We ran r2SCAN on Ca₂Ga₃Al₄Ge in P4̄m2 and found that its small-sphere absorption in water over the 400–700 nm range is 9.3 μm²/μm³ and its small-sphere absorption in water over the 700–1350 nm range is 4.6 μm²/μm³.
When valence-band holes in ordered Mg₀.₂Cd₀.₈O in I4̄ is calculated with r²SCAN + SOC (remark: The undoped crystal's own electrons and holes change the coefficient by 10 μV/K or more up to 10¹⁸ per cm³ at 600 K and up to 10¹⁹ at 900 K, and the second set's often at heavier doping and lower temperature too. Those values, of which some even have their sign reversed, hang on the gap, and on giving electrons and holes the same relaxation time. r2SCAN usually makes a gap too narrow. HSE06 gives these bands a gap of 1.62 eV), the S (900 K, doping 1e+18 cm⁻³) is -272 μV K⁻¹, the S (900 K, doping 1e+19 cm⁻³) is 314 μV K⁻¹, the S (900 K, doping 1e+20 cm⁻³) is 436 μV K⁻¹ and the S (900 K, doping 1e+21 cm⁻³) is 244 μV K⁻¹.